Simulation summary

SevenNet-l3i5 (machine-learned potential) run on ScLiO2 (R-3m) finished: unit cell volume (hexagonal axes) = 152.1 Å³, number of atoms in the cell = 12